First-principles data

formula	space group	theory	remark	result
Cs₄Pd₂Sn₉	P4	GGA-PBE	-	total magnetic moment 0.00 μB/formula unit
Mn2Ga2Si	P-3m1	r²SCAN	the magnetic order is undecided	magnetic moment per formula unit 4.8 μB
LiScSe2	R-3m	r2SCAN+rVV10	-	magnetic moment 0.00 μB per formula unit
Al₂SnAs₂	R-3m	r2SCAN+rVV10	-	magnetic moment per formula unit 0.00 μB
FePd₂Cu	P4/mmm	r²SCAN	other calculations of this phase find no net moment	magnetic moment 3.84 μB per formula unit
ZrTiMn₂Co₂	Imm2	r²SCAN	doubtful; another spin order may be lower	total magnetic moment 4.52 μB per formula unit
Cs2IrH4F10	P21/c	r²SCAN	-	total magnetic moment per formula unit 1.00 μB
CdI2-type titanium dichloride	-	vdW-DF2	it relaxed far from the starting structure; in its own antiferromagnetic order	total magnetic moment per formula unit 0.00 μB
La3PtGe2	Pnma	r²SCAN	-	net moment 0.91 μB/formula unit
Sr2UF8	C2/m	r2SCAN+U	-	net moment 0.00 μB/formula unit
Co₂Cu	R-3m	r²SCAN	the magnetic order is undecided	net magnetisation 3.56 μB per formula unit
SrPb₂PuO₆	C2/m	r2SCAN+U	-	net magnetisation 0.00 μB per formula unit
Mg₅Ge₂N₆	Pmma	HSE	-	net magnetic moment 0.00 μB/formula unit
Fe₃As	Pm-3n	HISS	-	total spin moment per formula unit 8.95 μB
W₂TiS₂Se₂Te₂	P3m1	rev-vdW-DF2	-	net magnetic moment 0.4 μB per formula unit
LMP (LiMnPO₄)	Pnma	r2SCANh	in its own antiferromagnetic order	net magnetisation 0.00 μB per formula unit
Cs₂GeI₄	Fmm2	r2SCAN+rVV10	-	net magnetisation 0.00 μB per formula unit
RbLu2F7	Imma	r2SCAN+rVV10	-	magnetic moment 0.00 μB/formula unit
HoCsSe2	R-3m	AM05+U	doubtful: the run may have ended in a false, metastable or unconverged electronic or spin state; another spin order may be lower	total magnetic moment 3.89 μB/formula unit
Ca₄FeO₅	R-3m	r2SCAN+rVV10	the magnetic order is undecided	magnetic moment 4.0 μB per formula unit
Ni3ZnB2	C2/m	r²SCAN	-	net moment 0.00 μB/formula unit
Ca₂AuAs₂	P-6m2	r²SCAN	the magnetic order is undecided	total magnetic moment per formula unit 0.54 μB
CaGeTe₂	Pm	HSE	-	total magnetic moment 0.00 μB per formula unit
CrPt₄CoP	P4/mmm	GGA-PBEsol	doubtful; another spin order may be lower	total magnetic moment 2.12 μB per formula unit
MnNi₃Be₂	Cmmm	r²SCAN	-	magnetic moment 5.03 μB/formula unit
CaGa₂N₂	R-3m	r²SCAN	-	net magnetisation 0.00 μB per formula unit
Pd4Ni	Fmmm	r²SCAN	another spin order may be lower	net magnetisation per formula unit 2.25 μ_B
Ba5(AsO4)3F	P63/m	r2SCAN+rVV10	-	total spin moment 0.00 μB per formula unit
CrZn4Ir4	Cm	r²SCAN	another spin order may be lower	magnetic moment 1.90 μB per formula unit
gadolinium metaborate (GdB₃O₆)	Ibam	r²SCAN	the magnetic order is undecided	magnetic moment per formula unit 0.00 μB
MnBeGeSiAs₄	I-4	r²SCAN	another spin order may be lower	magnetic moment per formula unit 5.00 μB
CsBr2F	P4/mmm	HSE06+D3	-	magnetic moment 0.00 μB/formula unit